DFT results

Ga<sub>2</sub>CdSiAs<sub>4</sub> (I-42m) | LDA | unit cell volume (Z = 2): 363.1 Å³ | volume per atom: 22.70 Å³
BiAg<sub>3</sub>Y<sub>2</sub>S<sub>6</sub> (C2/m) | r²SCAN | unit cell volume (24 atoms): 521.5 Å³ | volume per atom: 21.73 Å³
CoPt<sub>3</sub>Si<sub>4</sub> (Cmc2<sub>1</sub>) | GGA-PBEsol | unit cell volume (32 atoms): 448.5 Å³
CdNi<sub>4</sub>Sb (C2/m) | GGA-PBEsol | unit cell volume: 158.5 Å³ | number of formula units Z: 2 | volume per atom: 13.21 Å³
AsTe<sub>2</sub> (P-3m1) | MACE-MPA-0 (machine-learned potential) | unit cell volume (3 atoms): 86.42 Å³
CoPtSr<sub>2</sub>Si<sub>2</sub> (P-4m2) | OFR2 | unit cell volume (Z = 1): 138.6 Å³
Ir<sub>2</sub>AgS<sub>4</sub> (C2/m) | HSE | unit cell volume (Z = 4): 472.9 Å³
CsCl-type MgPd (Pm-3m) | LDA | unit cell volume: 29.82 Å³ | number of atoms in the cell: 2
Ag<sub>3</sub>Pd (Cmmm) | LDA | unit cell volume (8 atoms): 123.8 Å³
Ni<sub>4</sub>As<sub>3</sub>Sb (Pmm2) | SevenNet-l3i5 (machine-learned potential) | unit cell volume: 122.2 Å³ | number of formula units Z: 1
AgLiYBa (I4/mmm) | SevenNet-l3i5 (machine-learned potential) | unit cell volume (Z = 4): 502.9 Å³
B2 CuY | GGA-PBE | unit cell volume (2 atoms): 42.02 Å³
Sn<sub>4</sub>MgS<sub>5</sub> (I4/m) | GGA-PBEsol | unit cell volume: 458.0 Å³ | number of atoms in the cell: 20
AlLiGe (F-43m) | MACE-MPA-0 (machine-learned potential) | unit cell volume (Z = 4): 215.3 Å³
PtTiSi (Pnma) | PET-MAD-S 1.6 (machine-learned potential) | unit cell volume (Z = 4): 177.6 Å³
Cs4HgP2 (R-3m) | PET-OMAD-S (machine-learned potential) | unit cell volume (hexagonal axes, Z = 3): 900.6 Å³
Be<sub>2</sub>Ge (Fm-3m) | GGA-PBE | unit cell volume: 156.5 Å³ | number of atoms in the cell: 12
InNbLaC (P6<sub>3</sub>mc) | SevenNet-0 (machine-learned potential) | unit cell volume (8 atoms): 157.8 Å³
Al<sub>4</sub>Pt<sub>9</sub>Pd<sub>3</sub> (Amm2) | EAM (force field) (remark: doubtful) | unit cell volume: 478.0 Å³ | number of formula units Z: 2
silver metasilicate (Ag<sub>2</sub>SiO<sub>3</sub>) (Cmcm) | MACE-MPA-0 (machine-learned potential) | unit cell volume (24 atoms): 367.0 Å³ | volume per atom: 15.29 Å³
NiMg<sub>2</sub>O<sub>4</sub> (Imma) | r2SCAN+U | unit cell volume: 280.6 Å³ | number of atoms in the cell: 28 | volume per atom: 10.02 Å³
NiRe (P4/mmm) | r²SCAN | unit cell volume: 25.14 Å³ | number of formula units Z: 1
PbMgCs<sub>2</sub>Se<sub>4</sub> (I-42m) | r²SCAN | unit cell volume (16 atoms): 546.1 Å³
AlInBeSe<sub>4</sub> (I-4) | BEEF-vdW | unit cell volume: 351.4 Å³ | number of formula units Z: 2 | volume per atom: 25.10 Å³
GaAlMg<sub>5</sub>Ca (C2/c) | OFR2 | unit cell volume (Z = 4): 731.9 Å³
MnRu2Ga3 (P4/nmm) | r²SCAN | unit cell volume: 164.0 Å³ | number of atoms in the cell: 12 | volume per atom: 13.67 Å³
Pb<sub>5</sub>Se<sub>4</sub>Te (C2/m) | LDA | unit cell volume: 560.1 Å³ | number of atoms in the cell: 20
Ni<sub>2</sub>PtTiSi<sub>4</sub> (Pm) | PET-OMat-S (machine-learned potential) | unit cell volume (Z = 1): 110.8 Å³
InAgPdAu (Pmmm) | optB88-vdW | unit cell volume (4 atoms): 71.62 Å³
Mg2CdWO6 (R3) | HSE | unit cell volume (hexagonal axes): 341.1 Å³ | number of formula units Z: 3
β-GeS2 (P21/c) | PBE0 (remark: it relaxed far from the starting structure) | unit cell volume (48 atoms): 1501 Å³ | volume per atom: 31.27 Å³
1T-HfS2 (P-3m1) | r2SCAN+D3(BJ) | unit cell volume (3 atoms): 66.54 Å³